Compound  Symmetry  Method  Result
Ba$_3$SiO  Imma, #74  DFT-LDA  unit cell volume 577.2 Å³; number of atoms in the cell 20; volume per atom 28.86 Å³
RbCl5  I4/mmm  r²SCAN+rVV10  unit-cell volume (12 atoms) 391.9 Å³; volume per atom 32.66 Å³
C$_{12}$H$_{10}$Cl$_2$CdN$_2$O$_4$  P$\bar{1}$, #2  rVV10  conventional cell volume (Z = 1) 339.6 Å³
As$_8$Te$_9$  R$\bar{3}$m, #166  PBE+D3(BJ)  unit cell volume (hexagonal axes, 51 atoms) 1332 Å³; volume per atom 26.12 Å³